{"compound": "(010)-oriented AlNbO4 surface", "space_group": "P21212", "system": "film thickness 9.9 Å", "method": "SCAN", "surface electron affinity [eV]": 4.02}
{"compound": "orthorhombic K2PtS2(013) covered by rhombohedral GeSb2Te4(0001)", "method": "r2SCAN+rVV10", "work of separation [J/m²]": 0.485, "shortest distance across [Å]": 3.14, "interface dipole [eV]": 0.965}